Computed values

compound, symmetry, theory, result, experiment
Ba2LaIrO6, "C2/m, no. 12", r2SCAN, convex hull distance ΔE_hull 0.0 meV/atom; cohesive energy (E_coh) 5.75 eV per atom; electronic DOS g(EF) 0.34 per eV per atom; γ_band 8.1 mJ/(mol K²); mass density 7.40 g cm⁻³; formation energy per atom including spin-orbit coupling -2.551 eV per atom, -
SrAuIn6, "P4/mmm, no. 123", r2SCAN, convex hull distance ΔE_hull 10 meV/atom; cohesive energy (E_coh) 2.81 eV per atom; electronic DOS g(EF) 0.32 per eV per atom; γ_band 6.00 mJ/(mol K²); mass density 7.50 g cm⁻³; formation energy per atom including spin-orbit coupling -0.371 eV per atom, -
Y2Pd4ZnAl3, "P-4m2, no. 115", r2SCAN, convex hull distance ΔE_hull 54 meV/atom; cohesive energy (E_coh) 4.52 eV per atom; electronic DOS g(EF) 0.64 per eV per atom; γ_band 15.0 mJ/(mol K²); mass density 6.79 g cm⁻³, -
YbCuGe, "P6_3/mmc, no. 194", r2SCAN, convex hull distance ΔE_hull 16 meV/atom; cohesive energy (E_coh) 3.88 eV per atom; electronic DOS g(EF) 1.58 per eV per atom; γ_band 11.16 mJ/(mol K²); mass density 8.95 g cm⁻³; formation energy per atom including spin-orbit coupling -0.632 eV per atom, "YbCuGe (hexagonal): Sommerfeld coefficient 1.35 mJ/(mol K²) (specific heat), density 9.49 g/cm³ (298 K)"
Sc6MgCu5, "Cmmm, no. 65", r2SCAN, convex hull distance ΔE_hull 37 meV/atom; cohesive energy (E_coh) 3.98 eV per atom; electronic DOS g(EF) 0.67 per eV per atom; γ_band 19.0 mJ/(mol K²); mass density 4.75 g cm⁻³, -
Y2Co, C2/m, r2SCAN, convex hull distance ΔE_hull 72 meV/atom; cohesive energy (E_coh) 4.33 eV per atom; electronic DOS g(EF) 0.72 per eV per atom; γ_band 5.07 mJ/(mol K²); mass density 5.15 g cm⁻³, -
Ti3C2N, "Immm, no. 71", PBEsol+DMFT, electronic heat capacity coefficient 3.876 mJ/(mol K²), -
CaMgAu2Zn, "I-4m2, no. 119", r2SCAN, convex hull distance ΔE_hull 26 meV/atom; cohesive energy (E_coh) 3.04 eV per atom; electronic DOS g(EF) 0.44 per eV per atom; γ_band 5.25 mJ/(mol K²); mass density 8.34 g cm⁻³; formation energy per atom including spin-orbit coupling -0.632 eV per atom, -